Calculated properties

compound, symmetry, theory, result
Rb2Mg(SeO4)2·6H2O, "P2_1/c, monoclinic", DFT (r2SCAN), occupation n_2p per O atom 5.0; occupied O 2p band center relative to the valence band maximum -2.27 eV
Hf3Si, "Pm-3n, cubic", DFT (r2SCAN), occupation n_5d per Hf atom 3.1; occupied Hf 5d band center relative to the Fermi level -1.85 eV; occupation n_3p per Si atom 3.0; occupied Si 3p band center relative to the Fermi level -3.29 eV